Simulation summary

| crystal | symmetry | method | result |
|---|---|---|---|
| Li4AgInGe2 | R-3m | PBEsol | unit-cell volume (hexagonal axes, 24 atoms) 373.8 Å³ |
| TiRh2Ga | P4/mmm | SOGGA | unit-cell volume 55.28 Å³; number of formula units Z 1; volume per atom 13.82 Å³ |
| tetragonal Y2VPO8 | I-4m2 | PET-OMAD-S (machine-learned potential) | unit-cell volume (Z = 2) 300.9 Å³; volume per atom 12.54 Å³ |
| monoclinic MgReO4 | P2/c | r2SCAN | unit-cell volume 130.7 Å³; number of atoms in the cell 12 |